First-principles data

AlCoCsF6 (Imma) by DFT-r2SCAN (remark: other calculations of this phase find no net moment) → magnetic moment 3.00 μB per formula unit
RbBF4 (P4_2/nmc) by DFT-r2SCAN → magnetic moment 0.00 μB per formula unit
Np2CeK3S6 (C2/m) by r²SCAN+rVV10 → magnetic moment 9.0 μB per formula unit
LaTlTe4 (P4/nbm) by r²SCAN+rVV10 → magnetic moment 0.00 μB per formula unit
M'-type TaGdO4 by HSE03 (remark: other calculations of this phase find no net moment) → magnetic moment 7.00 μB per formula unit
AuTlF4 (I4/mcm) by DFT-HSE06 → magnetic moment 0.00 μB per formula unit
BeCd2HgTe4 (P-4m2) by r²SCAN+rVV10 → magnetic moment 0.00 μB per formula unit
Al2Co8MoW (P3m1) by HISS (remark: another spin order may be lower) → magnetic moment 14.98 μB per formula unit
LiLuZnP2 (P3m1) by DFT-r2SCAN → magnetic moment 0.00 μB per formula unit
CoTa (R-3m) by DFT-r2SCAN → magnetic moment 1.65 μB per formula unit
Ca3PdV4P8O32 (C2/m) by r²SCAN+U (remark: the magnetic order is undecided) → magnetic moment 2.00 μB per formula unit
Sr7CaAl16Si16O64 (P-3) by DFT-r2SCAN → magnetic moment 0.00 μB per formula unit
Cu3Co5 (R-3m) by DFT (LDA) (remark: another spin order may be lower) → magnetic moment 7.63 μB per formula unit
RuMnP (Pnma) by DFT-r2SCAN → magnetic moment 0.00 μB per formula unit
IrCs4O4 (C2/m) by r²SCAN+rVV10 → magnetic moment 0.00 μB per formula unit
ZnSrOTe (P6_3mc) by DFT-r2SCAN → magnetic moment 0.00 μB per formula unit
Ca2RuPtO6 (C2/m) by PBEsol+SOC (remark: other calculations of this phase find no net moment) → magnetic moment 1.78 μB per formula unit
PbMnCl6 (R-3) by r²SCAN+U → magnetic moment 0.00 μB per formula unit
Th2Re3Mn (P63/mmc) by DFT-r2SCAN → magnetic moment 0.00 μB per formula unit
Hg2RhTaO6 (C2) by DFT-r2SCAN → magnetic moment 0.00 μB per formula unit
Li2V4O11 (C2/m) by r²SCAN+D4 → magnetic moment 0.00 μB per formula unit
AlFe8Sc3 (P3m1) by DFT-r2SCAN → magnetic moment 0.00 μB per formula unit
AuKO2 (Pmmm) by r²SCAN+rVV10 → magnetic moment 0.00 μB per formula unit
Fe3Ca2Sr3O12 (R3) by r²SCAN+U (remark: the magnetic order is undecided) → magnetic moment 12.0 μB per formula unit